{"compound": "monoclinic indium zirconium sulfide InZr2S4", "space_group": "Cm, no. 8", "method": "r2SCAN+rVV10", "unit cell volume (Z = 2) [Å³]": 345.7}
{"compound": "orthorhombic lithium iron fluoride LiFe2F6", "space_group": "I212121, no. 24", "method": "r2SCAN+U", "unit-cell volume [Å³]": 549.7, "number of formula units Z": 4, "volume per atom [Å³]": 15.27}
{"compound": "cubic LaYRhCu intermetallic", "space_group": "F-43m, no. 216", "method": "PET-OMAD-S (machine-learned potential)", "unit cell volume (Z = 4) [Å³]": 338.6}
{"compound": "In5P3Bi2", "space_group": "I-4m2", "method": "r²SCAN", "unit-cell volume [Å³]": 607.4, "number of atoms in the cell": 20}
{"compound": "rhombohedral CsAsTe2", "space_group": "R3m, no. 160", "method": "GGA-PBEsol", "unit cell volume (hexagonal axes, 12 atoms) [Å³]": 412.1, "volume per atom [Å³]": 34.35}
{"compound": "In3AlP2Sb2", "space_group": "Cm", "method": "GGA-PBEsol", "unit-cell volume (32 atoms) [Å³]": 895.9}
{"compound": "tetragonal Mn4AuZn3 intermetallic", "space_group": "P4/mmm, no. 123", "method": "GGA-PBE", "volume of the unit cell (Z = 1) [Å³]": 116.2, "volume per atom [Å³]": 14.52}
{"compound": "L12 Cu3Au", "space_group": "Pm-3m, no. 221", "method": "r²SCAN", "unit cell volume [Å³]": 52.08, "number of formula units Z": 1}